DFT results

crystal	space group	theory	remark	result
Ba2Pb	Pnma, No. 62	r²SCAN with spin–orbit coupling	The undoped crystal's own electrons and holes change the coefficient by 10 μV/K or more up to 10¹⁸ per cm³ at 300 K, up to 10¹⁹ at 600 K and up to 10²⁰ at 900 K, and the second set's often at heavier doping and lower temperature too. Those values, of which some even have their sign reversed, hang on the gap, and on giving electrons and holes the same relaxation time. r2SCAN usually makes a gap too narrow	undoped Seebeck coefficient (a, 300 K) -124 μV/K; undoped Seebeck coefficient (a, 600 K) -38 μV/K; undoped Seebeck coefficient (a, 900 K) -71 μV/K; undoped Seebeck coefficient (b, 300 K) -2 μV/K; undoped Seebeck coefficient (b, 600 K) -43 μV/K; undoped Seebeck coefficient (b, 900 K) -71 μV/K
CaYAgSe3	P21/m, No. 11	HSE06 with spin–orbit coupling	-	undoped Seebeck coefficient (900 K) -326 μV/K
HgS	P63/m, No. 176	r²SCAN with spin–orbit coupling	The undoped crystal's own electrons and holes change the coefficient by 10 μV/K or more up to 10¹⁸ per cm³ at 300 K, up to 10¹⁹ at 600 K and up to 10²⁰ at 900 K, and the second set's often at heavier doping and lower temperature too. Those values, of which some even have their sign reversed, hang on the gap, and on giving electrons and holes the same relaxation time. r2SCAN usually makes a gap too narrow. HSE06 gives these bands a gap of 0.67 eV	undoped Seebeck coefficient (a, 300 K) -195 μV/K; undoped Seebeck coefficient (a, 600 K) -156 μV/K; undoped Seebeck coefficient (a, 900 K) -153 μV/K; undoped Seebeck coefficient (c, 600 K) -2 μV/K; undoped Seebeck coefficient (c, 900 K) 1 μV/K
BaSrAg2S2F2	P4mm, No. 99	r²SCAN with spin–orbit coupling	-	undoped Seebeck coefficient (a, 900 K) -390 μV/K; undoped Seebeck coefficient (c, 900 K) -1029 μV/K
CdGaSbSe	R3m	r²SCAN with spin–orbit coupling	The undoped crystal's own electrons and holes change the coefficient by 10 μV/K or more up to 10¹⁸ per cm³ at 600 K and up to 10¹⁸ at 900 K, and the second set's often at heavier doping and lower temperature too. Those values hang on the gap, and on giving electrons and holes the same relaxation time. r2SCAN usually makes a gap too narrow. HSE06 gives these bands a gap of 0.74 eV	undoped Seebeck coefficient (300 K) -288 μV/K; undoped Seebeck coefficient (600 K) -194 μV/K; undoped Seebeck coefficient (900 K) -150 μV/K
Sr5Bi2O2	P4/mmm, No. 123	r²SCAN with spin–orbit coupling	The undoped crystal's own electrons and holes change the coefficient by 10 μV/K or more up to 10¹⁸ per cm³ at 600 K and up to 10¹⁹ at 900 K, and the second set's often at heavier doping and lower temperature too. Those values hang on the gap, and on giving electrons and holes the same relaxation time. r2SCAN usually makes a gap too narrow. HSE06 gives these bands a gap of 0.63 eV	undoped Seebeck coefficient (300 K) 28 μV/K; undoped Seebeck coefficient (600 K) -3 μV/K; undoped Seebeck coefficient (900 K) -13 μV/K
ordered Ba1.5Sr0.5Ge	Ibam, No. 72	HSE06 with spin–orbit coupling	-	undoped Seebeck coefficient (c, 300 K) -214 μV/K; undoped Seebeck coefficient (c, 600 K) -113 μV/K; undoped Seebeck coefficient (c, 900 K) -65 μV/K
Sr3SnSe4	Pmm2, No. 25	r²SCAN with spin–orbit coupling	The undoped crystal's own electrons and holes change the coefficient by 10 μV/K or more up to 10¹⁸ per cm³ at 900 K, and the second set's often at heavier doping and lower temperature too. Those values hang on the gap, and on giving electrons and holes the same relaxation time. r2SCAN usually makes a gap too narrow. HSE06 gives these bands a gap of 0.98 eV	undoped Seebeck coefficient (600 K) -79 μV/K; undoped Seebeck coefficient (900 K) -56 μV/K